DFT results

DFT-r2SCAN predicts that Cd2Rh in P4/mmm has a total spin moment per formula unit of 0.00 μB.
DFT-r2SCAN gives La2O4Sr in Pnma a total spin moment per formula unit of 0.00 μB.
DFT-r2SCAN predicts that B2Fe2U in I4/mmm has a total spin moment per formula unit of 1.36 μB.
DFT-r2SCAN predicts that O6SnV2 in P-31m has a total spin moment per formula unit of 2.00 μB.